{"compound": "BaSr3Mn4O12", "space_group": "P-6m2", "method": "r2SCAN+U and HSE06", "elastic constant (C11) [GPa]": 250, "elastic constant (C12) [GPa]": 83.2, "elastic constant (C13) [GPa]": 63.3, "elastic constant (C33) [GPa]": 309, "elastic constant (C44) [GPa]": 61.7}
{"compound": "Sr2Pd6Sn", "space_group": "C2/m", "method": "DFT (r2SCAN)", "shear modulus [GPa]": 32.5, "Young's modulus [GPa]": 87.7, "Poisson ratio": 0.35, "density [g/cm³]": 8.54, "hydrostatic bulk modulus [GPa]": 96.4, "universal anisotropy index": 0.34}
{"compound": "Ca₂PtN₂", "space_group": "Immm", "system": "(1 0 0) surface plane", "method": "DFT (r2SCAN)", "work function [eV]": 3.60}
{"compound": "LaPd₃Si", "space_group": "Imma", "method": "DFT (r2SCAN)", "electrons per atom (filled shells, La 5d)": 1.8, "band centre from the Fermi level (filled shells, La 5d) [eV]": -2.95, "electrons per atom (filled shells, La 4f)": 0.2, "band centre from the Fermi level (filled shells, La 4f) [eV]": -2.41, "electrons per atom (filled shells, Pd 4d)": 9.3, "band centre from the Fermi level (filled shells, Pd 4d) [eV]": -3.51}